DFT results

monoclinic Ni2Pd6Au [No. 12] by r2SCAN meta-GGA -> Fermi-level density of states 0.73 per eV per atom
Th5Sc3 [P4/mmm] by r2SCAN meta-GGA -> Fermi-level density of states 1.28 per eV per atom
orthorhombic RhPt3In2 [No. 26] by r2SCAN meta-GGA -> Fermi-level density of states 0.58 per eV per atom
rhombohedral Sr2Ag17 [No. 166] by r2SCAN meta-GGA -> Fermi-level density of states 0.25 per eV per atom
orthorhombic VMo [No. 74] by r2SCAN meta-GGA -> Fermi-level density of states 0.67 per eV per atom
hexagonal La2PdSi3 [No. 191] by r2SCAN meta-GGA -> Fermi-level density of states 0.52 per eV per atom
orthorhombic MgNbZnIn [No. 47] by r2SCAN meta-GGA -> Fermi-level density of states 0.30 per eV per atom
Fe5Ni2Ir [I4/mmm] by r2SCAN meta-GGA -> Fermi-level density of states 0.77 per eV per atom
tetragonal Au2AgGa [No. 123] by r2SCAN meta-GGA -> Fermi-level density of states 0.26 per eV per atom
Fe4CoIr [C2/m] by r2SCAN meta-GGA -> Fermi-level density of states 0.46 per eV per atom
LaNi2Cu3 [P6/mmm] by r2SCAN meta-GGA -> Fermi-level density of states 0.33 per eV per atom
monoclinic Sr3IrSb3 [No. 12] by r²SCAN+rVV10 -> Fermi-level density of states 0.46 per eV per atom